Simulation summary

Ni3Ti2 [C2/m]
functional: DFT (PBEsol)
N(E) within ~0.2 eV of E_F: 0.947 states/eV per atom
VRH shear modulus G: 56.17 GPa
Hill Young's modulus E_H: 152.8 GPa
ν_VRH: 0.360
longitudinal wave velocity of the polycrystalline aggregate: 5.918 km/s
transverse acoustic velocity v_T in polycrystalline form: 2.770 km/s

TeO2(100) covered by Cu(111)
functional: r2SCAN+rVV10
shortest distance across the interface: 2.07 Å
interface dipole barrier: 1.00 eV

SrBaSbF [P4/nmm]
functional: PET-MAD-S 1.6 (machine-learned potential)
frequency of the lowest Γ-point optical mode (negative values denote imaginary frequencies): 33.03 1/cm

Ga3ScN4 [Cm]
functional: DFT (r2SCAN)
phonon free energy at 50 K: 75 meV/atom
phonon free energy at 100 K: 74 meV/atom
phonon free energy at 200 K: 67 meV/atom
phonon free energy at 298 K: 53 meV/atom
phonon free energy at 600 K: -23 meV/atom
phonon free energy at 1000 K: -179 meV/atom

FeB2O4 [C2/c]
functional: DFT (r2SCAN)
crystallographic density D_x: 4.24 g/cc
energy relative to competing phases: 33 meV/atom
cohesive energy per atom: 6.23 eV atom⁻¹

In0.875Ga0.125As0.25P0.75/InP on InP(110)
functional: HSE06 + spin-orbit coupling
band offset CBM(InP) − CBM(In0.875Ga0.125As0.25P0.75): 0.118 eV
band offset VBM(In0.875Ga0.125As0.25P0.75) − VBM(InP): 0.140 eV
calculated band gap of In0.875Ga0.125As0.25P0.75: 1.127 eV
calculated band gap of InP: 1.384 eV

parawollastonite-type CdSiO3, uniaxial [010] strain of -2%
functional: DFT (PBEsol)
frequency of the lowest Γ-point optical mode (negative values denote imaginary frequencies): 39.21 1/cm
average ε_∞: 3.414
zero-frequency electronic refractive index (directional average): 1.848
experimental value: unstrained CdSiO3 (orthorhombic): refractive index 1.739 (at 589 nm, single value listed)

CsRb2Al3F12 [R-3m]
functional: hybrid DFT (HSE06)
calculated smallest valence-to-conduction band separation at the same k-point: 8.62 eV
calculated SOC-corrected band gap: 8.55 eV

SnSc6As2S3 [C2/m]
functional: DFT (r2SCAN)
free-carrier plasma frequency: 3.71 eV
root-mean-square Fermi velocity: 5.36 ×10⁵ m/s
ρ_0λ product: 20.7 ×10⁻¹⁶ Ω m²
min. plasma freq.: 3.54 eV
largest principal value of ω_p: 3.95 eV
ρλ along the most favorable axis: 19.7 ×10⁻¹⁶ Ω m²

Pd5Pt2 [C2/m]
functional: DFT (r2SCAN)
C44: 90.7 GPa
C55: 48.6 GPa
C66: 86.7 GPa
C15: -26.4 GPa
C25: 6.0 GPa
C35: 29.6 GPa

ZrTi4Ni2 [Cmmm]
functional: DFT (r2SCAN)
smallest nickel–nickel separation d_min: 2.21 Å
minimum Ti–Ni interatomic distance: 2.43 Å
minimum Zr–Ni interatomic distance: 3.10 Å

ZnBe3O4 [I-42m], electrons
functional: r2SCAN + spin-orbit coupling
Seebeck coefficient at 900 K and a carrier concentration of 1e+18 cm⁻³: -534 μV/K
Seebeck coefficient at 900 K and a carrier concentration of 1e+19 cm⁻³: -338 μV/K
Seebeck coefficient at 900 K and a carrier concentration of 1e+20 cm⁻³: -156 μV/K